Calculated properties

| Crystal | Space group | Functional | Result |
|---|---|---|---|
| Na2IrO3 | C2/m | LDA | unit-cell volume 258.7 Å³; number of formula units Z 4 |
| BeCuGaSe3 | Cm | HSE06 | unit-cell volume 243.7 Å³; number of atoms in the cell 12 |
| delta-TiH2 | Fm-3m | PBEsol+SOC | unit-cell volume (12 atoms) 83.79 Å³ |
| BeAlVO4 | Pnma | r2SCAN | unit-cell volume (Z = 4) 246.7 Å³ |
| Ag2In | Pnma | PBEsol | unit-cell volume (Z = 4) 218.9 Å³ |
| CoPdGe | Cmcm | r2SCAN | unit-cell volume 164.6 Å³; number of formula units Z 4; volume per atom 13.72 Å³ |
| Xe | P6_3/mmc | HSE06+D3 | unit-cell volume 143.6 Å³; number of atoms in the cell 2; volume per atom 71.79 Å³ |
| K2Mg3SiP4 | C222 | r2SCAN | unit-cell volume (Z = 2) 485.4 Å³ |
| ScTaO4 | P-4m2 | r²SCAN+D3(BJ) | unit-cell volume (Z = 1) 62.46 Å³ |
| Sr4GaBi | C2/c | PET-MAD-S 1.6 (machine-learned potential) | unit-cell volume 975.2 Å³; number of formula units Z 4 |
| V2Te3 | C2/m | r²SCAN+rVV10 | unit-cell volume (Z = 4) 486.0 Å³ |
| AuSn5As4 | I4/mmm | r2SCAN | unit-cell volume (Z = 2) 472.6 Å³; volume per atom 23.63 Å³ |
| Ir2Pt2B | P6_3/mmc | r2SCAN | unit-cell volume (Z = 2) 132.3 Å³; volume per atom 13.23 Å³ |
| alpha-GeSe | Pnma | LDA | unit-cell volume (Z = 4) 171.0 Å³; volume per atom 21.37 Å³ |
| CdZnSe2 | I-42d | r2SCAN | unit-cell volume 409.3 Å³; number of atoms in the cell 16 |
| Cd2SiS4 | I-4 | r2SCAN | unit-cell volume 325.4 Å³; number of atoms in the cell 14 |
| Sr2GeAs2 | Pmc2_1 | r²SCANh | unit-cell volume (Z = 2) 284.8 Å³; volume per atom 28.48 Å³ |
| Re3Fe3Pt2 | Amm2 | MACE-MPA-0 (machine-learned potential) | unit-cell volume (16 atoms) 221.5 Å³ |
| LiBa2MgSi2 | P-4m2 | PBE | unit-cell volume (Z = 1) 168.5 Å³ |
| Yb2U7O3N6 | I4/mmm | r2SCAN | unit-cell volume 519.1 Å³; number of atoms in the cell 36 |
| Mg2SiO4 | Pbam | rigid-ion Morse (force field) | unit-cell volume (14 atoms) 131.1 Å³; volume per atom 9.363 Å³ |
| WMoSi2 | P4mm | MS-B86bl | unit-cell volume 55.85 Å³; number of formula units Z 1 |
| HfPtVS6 | P-31m | rev-vdW-DF2 | unit-cell volume 353.5 Å³; number of formula units Z 2 |
| Ra2MgB6O12 | R-3 | r2SCAN | unit-cell volume (hexagonal axes, 63 atoms) 751.0 Å³ |